Q: What does r2SCAN give for interstitial F in Hf2InN (space group P63/mmc)?
A: The binding energy of one added F atom is 2.34 eV, the volume that one added F atom takes up is 9.1 Å³ and the change of the cell's net moment with one F atom added is 0.00 μB.